First-principles data

compound, space group, functional, result
tetragonal Ba2Zn3InGa4, P-4m2, r²SCAN, distance to the convex hull 40 meV atom⁻¹; cohesion energy 2.63 eV/atom; D(EF) 0.36 per eV per atom; bare linear specific-heat coefficient γb 8.6 mJ/(mol K²); calculated density 6.28 g cm⁻³
orthorhombic ScZrPtZn, Pmmm, r²SCAN, distance to the convex hull 71 meV atom⁻¹; cohesion energy 4.99 eV/atom; D(EF) 0.55 per eV per atom; bare linear specific-heat coefficient γb 5.20 mJ/(mol K²); calculated density 9.02 g cm⁻³; heat of formation with spin-orbit effects included -0.763 eV/atom
monoclinic Hf2FeSb, P2_1/m, r²SCAN, distance to the convex hull 107 meV atom⁻¹; cohesion energy 5.33 eV/atom; D(EF) 0.51 per eV per atom; bare linear specific-heat coefficient γb 4.84 mJ/(mol K²); calculated density 11.27 g cm⁻³; heat of formation with spin-orbit effects included -0.347 eV/atom
orthorhombic NaBaRh4P4, Cmmm, r²SCAN, distance to the convex hull 0.0 meV atom⁻¹; cohesion energy 4.79 eV/atom; D(EF) 0.34 per eV per atom; bare linear specific-heat coefficient γb 8.1 mJ/(mol K²); calculated density 6.03 g cm⁻³
Hf4Mn3Cu, Pmmm, r²SCAN, distance to the convex hull 134 meV atom⁻¹; cohesion energy 4.91 eV/atom; D(EF) 1.05 per eV per atom; bare linear specific-heat coefficient γb 19.84 mJ/(mol K²); calculated density 11.33 g cm⁻³; heat of formation with spin-orbit effects included -0.042 eV/atom
orthorhombic CaCu6Au6, Immm, r²SCAN, distance to the convex hull 3 meV atom⁻¹; cohesion energy 3.76 eV/atom; D(EF) 0.28 per eV per atom; bare linear specific-heat coefficient γb 8.6 mJ/(mol K²); calculated density 13.14 g cm⁻³; heat of formation with spin-orbit effects included -0.227 eV/atom
hexagonal Pu3GeC, P6_3/mmc, r²SCAN, distance to the convex hull 0.0 meV atom⁻¹; cohesion energy 4.79 eV/atom; D(EF) 0.93 per eV per atom; bare linear specific-heat coefficient γb 11.00 mJ/(mol K²); calculated density 12.77 g cm⁻³; heat of formation with spin-orbit effects included -0.538 eV/atom
tetragonal Zr3CoRu2, P4/mmm, r²SCAN, distance to the convex hull 9 meV atom⁻¹; cohesion energy 6.31 eV/atom; D(EF) 0.45 per eV per atom; bare linear specific-heat coefficient γb 6.30 mJ/(mol K²); calculated density 8.66 g cm⁻³